[r2SCAN + SOC] triclinic C8H11BO4 in P-1, triclinic: valence spin splitting = 0.00 meV, valence spin splitting coefficient α = 0.00 eV Å, conduction spin splitting = 0.00 meV, conduction spin splitting coefficient α = 0.00 eV Å
[r2SCAN + SOC] orthorhombic BaPdO2 in Cmcm, orthorhombic: valence spin splitting = 0.00 meV, valence spin splitting coefficient α = 0.00 eV Å, conduction spin splitting = 0.00 meV, conduction spin splitting coefficient α = 0.00 eV Å
[r2SCAN + SOC] orthorhombic RbPb2YF8 in Pmmm, orthorhombic: valence spin splitting = 0.00 meV, valence spin splitting coefficient α = 0.00 eV Å, conduction spin splitting = 0.00 meV, conduction spin splitting coefficient α = 0.00 eV Å
[r2SCAN + SOC] orthorhombic Ag3(AsF6)F2 in C222, orthorhombic: valence spin splitting = 12 meV, valence spin splitting coefficient α = 0.12 eV Å, conduction spin splitting = 0.00 meV
[r2SCAN + SOC] GeF2 in P212121: valence spin splitting = 0.00 meV, conduction spin splitting = 59 meV
[r2SCAN + SOC] monoclinic TlCrO4F in C2/m, monoclinic: valence spin splitting = 0.00 meV, valence spin splitting coefficient α = 0.00 eV Å, conduction spin splitting = 0.00 meV, conduction spin splitting coefficient α = 0.00 eV Å
[r2SCAN + SOC] triclinic AlPSe3S in P1, triclinic: valence spin splitting = 6 meV, valence spin splitting coefficient α = 0.14 eV Å, conduction spin splitting = 1 meV, conduction spin splitting coefficient α = 0.05 eV Å
[r2SCAN + SOC] Sr10N5Br4Cl in R-3m: valence spin splitting = 0.00 meV, valence spin splitting coefficient α = 0.00 eV Å, conduction spin splitting = 0.00 meV, conduction spin splitting coefficient α = 0.00 eV Å
[r2SCAN + SOC] orthorhombic Cu2P8Se3Br2 in Pbcm, orthorhombic: valence spin splitting = 0.00 meV, valence spin splitting coefficient α = 0.00 eV Å, conduction spin splitting = 0.00 meV, conduction spin splitting coefficient α = 0.00 eV Å
[r2SCAN + SOC] triclinic C8H11Cl2NPtSe in P-1, triclinic: valence spin splitting = 0.00 meV, valence spin splitting coefficient α = 0.00 eV Å, conduction spin splitting = 0.00 meV, conduction spin splitting coefficient α = 0.00 eV Å
[r2SCAN + SOC] monoclinic Y(SeO3)F in P21/m, monoclinic: valence spin splitting = 0.00 meV, valence spin splitting coefficient α = 0.00 eV Å, conduction spin splitting = 0.00 meV, conduction spin splitting coefficient α = 0.00 eV Å
[r2SCAN + SOC] rhombohedral Sc6SeO12 in R-3, rhombohedral: valence spin splitting = 0.00 meV, valence spin splitting coefficient α = 0.00 eV Å, conduction spin splitting = 0.00 meV, conduction spin splitting coefficient α = 0.00 eV Å
[r2SCAN + SOC] tetragonal Cs2PoI4 in I4/mmm, tetragonal: valence spin splitting = 0.00 meV, valence spin splitting coefficient α = 0.00 eV Å, conduction spin splitting = 0.00 meV, conduction spin splitting coefficient α = 0.00 eV Å
[r2SCAN + SOC] orthorhombic Sn3SbF9 in Pbcm, orthorhombic: valence spin splitting = 0.00 meV, valence spin splitting coefficient α = 0.00 eV Å, conduction spin splitting = 0.00 meV, conduction spin splitting coefficient α = 0.00 eV Å
[r2SCAN + SOC] pyrite PtN2: valence spin splitting = 0.00 meV, valence spin splitting coefficient α = 0.00 eV Å, conduction spin splitting = 0.00 meV, conduction spin splitting coefficient α = 0.00 eV Å
[r2SCAN + SOC] rhombohedral Ag3SeF in R3, rhombohedral: valence spin splitting = 13 meV, valence spin splitting coefficient α = 0.08 eV Å, conduction spin splitting = 9 meV, conduction spin splitting coefficient α = 0.23 eV Å